Task: estimate the r²SCAN+rVV10 result for Ta2O5-La2O3-Al2O3 glass (24 mol% La2O3 and 16 mol% Al2O3, balance Ta2O5) (remark: a learned potential made the glass).
Answer: clamped-ion relative permittivity 4.11 and static relative permittivity 18.6

Task: estimate the DFT (PBEsol) result for Al4ZrNb in #216.
Answer: reflectance at 589 nm 51.03 %, optical constant n at 589 nm 3.843, extinction coefficient k at 589 nm 2.817, optical constant n at 193 nm 1.293 and extinction coefficient k at 193 nm 2.739

Q: What does r²SCAN+rVV10 give for Au2BaGeTe2S2 in #5 (remark: without LO-TO splitting)?
A: The top zone-centre optical mode is 358 cm^-1.

Task: estimate the r²SCAN shifted to the HSE06 gap result for HfZnN2 in #122.
Answer: refractive index at 589 nm (E ⊥ c) 2.52 and refractive index n_c at 589 nm 2.57